First-principles data

## As₃SiTi₂ (No. 115)
r²SCAN results
E_above_hull: 77 meV atom⁻¹
energy of cohesion: 4.45 eV/atom
density of states at the Fermi level: 0.29 per eV per atom
band-structure Sommerfeld coefficient γ_band: 4.14 mJ/(mol K²)
crystal density: 5.98 g/cm³

## LuO₈ScTa₂ (No. 3)
PET-OMAD-S (machine-learned potential) results
average linear CTE at 300 K: 7.138 ×10⁻⁶ K⁻¹
Grüneisen parameter at 300 K: 1.060
isobaric heat capacity at 300 K: 234.0 J/(mol K)
S at 298.15 K: 248.4 J/(mol K)